Q: What does r²SCAN give for lithium orthoniobate in I4/mmm?
A: The volume of the conventional unit cell is 141.9 Å³, the number of formula units Z is 2 and the volume per atom is 8.871 Å³.

Q: What does PET-MAD-S 1.6 (machine-learned potential) give for FrSeO2F in P21/m (remark: doubtful: it relaxed to a cell whose proportions differ from the given one's by over 8%)?
A: The volume of the unit cell is 243.8 Å³ and the number of formula units Z is 2.

Q: What does r²SCAN give for V3OsBe8 in P3m1?
A: The cell volume V (Z = 1) is 113.6 Å³.

Task: estimate the r²SCAN+rVV10 result for Ba3SbF4 in Pbam.
Answer: volume of the conventional unit cell (Z = 4) 783.4 Å³

Task: estimate the WC result for In2MoO6 in P42/mnm.
Answer: volume of the conventional unit cell (Z = 2) 221.0 Å³

Task: estimate the PET-OMat-S (machine-learned potential) result for Hf8AlGa3N4 in R-3m.
Answer: unit cell volume (hexagonal axes) 751.8 Å³ and number of formula units Z 3

Task: estimate the GGA-PBE result for LiBe2SnGe in P4/nmm.
Answer: conventional cell volume (10 atoms) 164.5 Å³

Q: What does GGA-PBE give for TaVO5 in I4mm?
A: The unit cell volume (Z = 2) is 244.1 Å³ and the volume per atom is 17.44 Å³.

Task: estimate the r²SCAN result for ZnSbF5 in C2/c.
Answer: unit cell volume (28 atoms) 409.1 Å³

Q: What does MACE-MPA-0 (machine-learned potential) give for cadmium metastannate in R32?
A: The conventional cell volume (hexagonal axes) is 401.1 Å³, the number of atoms in the cell is 30 and the volume per atom is 13.37 Å³.

Task: estimate the MACE-MPA-0 (machine-learned potential) result for Na3NbO8 in I-42m.
Answer: unit cell volume (Z = 2) 324.3 Å³ and volume per atom 13.51 Å³

Q: What does r²SCAN give for Na2AgBi in Cmcm?
A: The unit cell volume is 438.4 Å³ and the number of formula units Z is 4.

Q: What does r²SCAN give for Na4Li8Sn3Sb in R3m?
A: The volume of the unit cell (hexagonal axes, 48 atoms) is 995.5 Å³ and the volume per atom is 20.74 Å³.

Q: What does OFR2 give for IrRhCdGa in F-43m?
A: The cell volume (Z = 4) is 237.7 Å³.

Task: estimate the MACE-MPA-0 (machine-learned potential) result for InGaScSb3 in I4mm.
Answer: cell volume 330.0 Å³, number of formula units Z 2 and volume per atom 27.50 Å³

Task: estimate the r²SCAN result for L12 ZrIr3 in Pm-3m.
Answer: cell volume 62.02 Å³, number of formula units Z 1 and volume per atom 15.50 Å³

Q: What does r²SCAN give for B2 ScAl?
A: The volume of the unit cell is 38.24 Å³, the number of atoms in the cell is 2 and the volume per atom is 19.12 Å³.

Task: estimate the GGA-PBE result for Heusler Co2NbAl in Fm-3m.
Answer: unit cell volume 212.0 Å³ and number of atoms in the cell 16

Q: What does r²SCAN give for Sr3AsFBr2 in P4/mmm?
A: The volume of the unit cell is 227.5 Å³, the number of atoms in the cell is 7 and the volume per atom is 32.51 Å³.

Q: What does r²SCAN give for CaAu4Sn in F-43m?
A: The volume of the unit cell is 495.6 Å³ and the number of atoms in the cell is 24.

Task: estimate the MACE-MPA-0 (machine-learned potential) result for YTaS4 in P-4m2.
Answer: conventional cell volume 123.7 Å³, number of atoms in the cell 6 and volume per atom 20.61 Å³

Q: What does r²SCAN give for ordered Si0.25Ge0.75C in P-43m?
A: The cell volume (8 atoms) is 92.93 Å³.

Task: estimate the GGA-PBEsol result for corundum-type indium(III) sulfide.
Answer: volume of the unit cell (hexagonal axes) 659.0 Å³, number of atoms in the cell 30 and volume per atom 21.97 Å³

Q: What does GGA-PBE give for hafnium monosilicide in Cmmm?
A: The cell volume V (Z = 2) is 70.72 Å³ and the volume per atom is 17.68 Å³.

Q: What does r²SCAN give for Gd2UO6 in Immm?
A: The conventional cell volume (Z = 2) is 231.8 Å³.

Q: What does GGA-PBEsol give for TaNbRuCu in P2/m?
A: The volume of the conventional unit cell (4 atoms) is 60.14 Å³.

Task: estimate the r²SCAN result for K3Pr2YS6 in C2/m.
Answer: cell volume V (Z = 2) 655.5 Å³

Q: What does PET-OMat-S (machine-learned potential) give for GdCoC2 in Cc?
A: The volume of the unit cell (16 atoms) is 199.8 Å³.

Q: What does r²SCAN+rVV10 give for Ir2RhNi in I-4m2?
A: The unit-cell volume is 104.7 Å³ and the number of atoms in the cell is 8.

Task: estimate the GFN1-xTB (tight binding) result for Ga2AlPAs2 in I-4m2.
Answer: conventional cell volume (12 atoms) 272.1 Å³

Q: What does LDA give for dithallium tritelluride in Cc?
A: The unit cell volume is 638.4 Å³ and the number of atoms in the cell is 20.

Task: estimate the r²SCAN result for YScNb2Ge2 in P4mm.
Answer: cell volume (Z = 1) 120.9 Å³ and volume per atom 20.16 Å³